DFT results

Q: What does r²SCAN give for ScMgPtCu [F-43m]?
A: The first-neighbor distance r(Mg–Pt) is 2.77 Å, the first-neighbor distance r(Sc–Cu) is 2.77 Å and the first-neighbor distance r(Sc–Pt) is 2.77 Å.

Q: What does r²SCAN give for SrPd<sub>2</sub>Al [Pmmn]?
A: The first-neighbor distance r(Pd–Al) is 2.55 Å and the first-neighbor distance r(Sr–Pd) is 3.24 Å.

Q: What does r²SCAN give for Ba<sub>3</sub>(CO<sub>3</sub>)Cl<sub>4</sub> [Pnma]?
A: The first-neighbor distance r(C–O) is 1.28 Å, the first-neighbor distance r(Ba–O) is 2.72 Å and the first-neighbor distance r(Ba–Cl) is 3.10 Å.

Q: What does r²SCAN give for YMg<sub>3</sub>Pd<sub>2</sub> [Immm]?
A: The first-neighbor distance r(Mg–Pd) is 2.65 Å and the first-neighbor distance r(Y–Pd) is 2.99 Å.

Q: What does r2SCAN+rVV10 give for Cs<sub>8</sub>Au<sub>3</sub>Br<sub>4</sub>F [R-3m]?
A: The first-neighbor distance r(Cs–F) is 3.25 Å, the first-neighbor distance r(Cs–Au) is 3.51 Å and the first-neighbor distance r(Cs–Br) is 3.53 Å.

Q: What does r²SCAN give for Y4Co2Zn3 [P2/m]?
A: The NN Co–Co separation is 2.28 Å, the first-neighbor distance r(Y–Co) is 2.69 Å, the first-neighbor distance r(Co–Zn) is 2.75 Å and the NN Zn–Zn separation is 2.84 Å.

Task: estimate the r²SCAN result for Fe<sub>3</sub>AlSi<sub>2</sub> [P4/mmm].
Answer: first-neighbor distance r(Fe–Si) 2.33 Å and first-neighbor distance r(Fe–Al) 2.46 Å

Q: What does r²SCAN give for Eu<sub>2</sub>CdTl [Fm-3m]?
A: The first-neighbor distance r(Eu–Cd) is 3.40 Å and the first-neighbor distance r(Eu–Tl) is 3.40 Å.